DFT results

[r2SCAN+rVV10] monoclinic CaCm2Te4 [P2/m]: energy of formation = -1.6 eV/atom
[HSE06+SOC] In0.8125Ga0.1875P/In0.25Ga0.75As heterojunction on a (001) InP substrate: electron barrier from the first layer into the second = -0.302 eV, hole barrier from the first layer into the second = -0.458 eV, computed first layer's gap = 1.368 eV, computed second layer's gap = 0.609 eV
[r²SCAN] monoclinic GePbS2Sn4Te4 [Cm] (remark: doubtful): hole mass (harmonic mean over directions) = 0.674 m_e
[r²SCAN] GeMoO5 [Ima2]: energy of formation = -1.9 eV/atom